hybrid DFT (HSE06) run on Cs2LaTh5O11N [Pm, No. 6] finished: cell volume = 347.0 Å³, number of atoms in the cell = 20
PET-OMat-S+D3(BJ) (machine-learned potential) run on KCaBr3 [Cmcm, No. 63] finished: cell volume = 632.9 Å³, number of atoms in the cell = 20
OFR2 run on CaScS2 [R-3m, No. 166] finished: cell volume (hexagonal axes, Z = 3) = 233.6 Å³, volume per atom = 19.47 Å³
r2SCAN+D3(BJ)-ATM run on BaSnF6 [R-3m] finished: cell volume (hexagonal axes) = 359.9 Å³, number of formula units Z = 3
PBE+U run on TlMnW2O8 [P2/c, No. 13] finished: cell volume (24 atoms) = 323.3 Å³
SevenNet-l3i5+D3(BJ) (machine-learned potential) run on KCdCO3Cl [P-6m2] finished: cell volume (Z = 1) = 116.2 Å³
r2SCAN+SOC run on L21 TiCu2Al finished: cell volume = 213.9 Å³, number of formula units Z = 4
DFT (PBEsol) run on Mn2Ga2AlIn [Amm2] finished: cell volume = 198.7 Å³, number of atoms in the cell = 12
hybrid DFT (HSE06) run on Li4Ba2Ca2Sb3As [Cm] finished: cell volume (24 atoms) = 643.0 Å³, volume per atom = 26.79 Å³
DFT (PBE) run on NaW7 [P-4m2, No. 115] finished: cell volume (8 atoms) = 132.0 Å³, volume per atom = 16.50 Å³
SevenNet-0 (machine-learned potential) run on Sr2AgInO4 [P4/mmm, No. 123] finished: cell volume = 147.1 Å³, number of atoms in the cell = 8
DFT (PBEsol) run on rutile NbO2 [P42/mnm] finished: cell volume (Z = 2) = 69.83 Å³, volume per atom = 11.64 Å³
PET-MAD-S 1.6 (machine-learned potential) run on HfVCS [P-6m2, No. 187] finished: cell volume (8 atoms) = 105.3 Å³
DFT (PBEsol) run on Sn2PbC [I-42d, No. 122] finished: cell volume = 392.9 Å³, number of formula units Z = 4
DFT (r2SCAN) run on Ba2MgTe3 [Pnma, No. 62] finished: cell volume = 915.1 Å³, number of atoms in the cell = 24
DFT (PBEsol) run on Fr2NaLiS2 [P-4m2, No. 115] finished: cell volume (6 atoms) = 170.6 Å³